Q: What does r2SCAN with HSE06 band edges give for an Al_B center in orthorhombic CaAlO4B in Ccc2, no. 37?
A: The charge-state transition level (0/+1) referenced to the VBM is 1.50 eV, the charge-state transition level (0/+1) under the CBM is 5.08 eV, the charge-state transition level (−1/0) referenced to the VBM is 6.29 eV and the charge-state transition level (−1/0) under the CBM is 0.30 eV.

Task: estimate the HSE06 result for an Y_Zr center in ZrO2 glass (site average) (remark: this method failed its lab check; a learned potential made the glass; the carrier often lies away from the defect).
Answer: charge-state transition level (−1/0) referenced to the VBM 0.97 eV and charge-state transition level (−1/0) under the CBM 4.24 eV

Task: estimate the DD-RSH-CAM result for interstitial H in In2AlN3 in Cmc21.
Answer: charge-state transition level (0/+1) referenced to the VBM 2.30 eV and charge-state transition level (0/+1) under the CBM 0.02 eV

Q: What does r2SCAN+rVV10 with HSE06 band edges give for a Te_As center in monoclinic lanthanum diarsenide in P21/c, no. 14 (on the 4e position, fractional coordinates 0.46, 0.15, 0.67)?
A: The charge-state transition level (0/+1) referenced to the VBM is 0.26 eV, the charge-state transition level (0/+1) under the CBM is 0.14 eV, the charge-state transition level (−1/0) referenced to the VBM is 0.26 eV and the charge-state transition level (−1/0) under the CBM is 0.14 eV.

Q: What does r2SCAN with HSE06 band edges give for Al on Be's site in ZnBe3Te4 in P-43m?
A: The charge-state transition level (−1/+1) referenced to the VBM is 2.43 eV and the charge-state transition level (−1/+1) under the CBM is 0.28 eV.

Q: What does HSE06 give for interstitial Te in CdZn2Te3 in Cc?
A: The charge-state transition level (0/+1) referenced to the VBM is 0.33 eV and the charge-state transition level (0/+1) under the CBM is 1.68 eV.

Q: What does r2SCAN with HSE06 band edges give for a Ba_Rb center in monoclinic Cr4BiRbO14 in P21/c, no. 14 (remark: further charges may be stable)?
A: The charge-state transition level (0/+1) referenced to the VBM is 2.51 eV and the charge-state transition level (0/+1) under the CBM is 0.91 eV.

Task: estimate the r2SCAN with HSE06 band edges result for a P_Si center in monoclinic lanthanum pyrosilicate in C2/m, no. 12.
Answer: charge-state transition level (−1/+1) referenced to the VBM 4.83 eV and charge-state transition level (−1/+1) under the CBM 1.39 eV